Simulation summary

According to r2SCAN, Lu$_5$As$_2$O$_{10}$Cl (C2/m, #12) has a distance to the next valence band of 0.65 eV.

According to r2SCAN, InGa$_2$Al$_2$N$_5$ (indium gallium aluminum nitride) (I4mm, #107) has a hole mass (harmonic mean over directions) of 0.502 m_e.

According to r2SCAN, the Cu-Al-Sn compound Cu$_6$AlSn (Pmm2, #25) has an absorption of a small sphere in water (400 to 700 nm) of 22 μm²/μm³ and an absorption of a small sphere in water (700 to 1350 nm) of 1.6 μm²/μm³.

According to r2SCAN, DyAgCu3Au (R3m) (remark: doubtful) has a density of states within about 0.2 eV of the Fermi level of 0.779 states/eV per atom.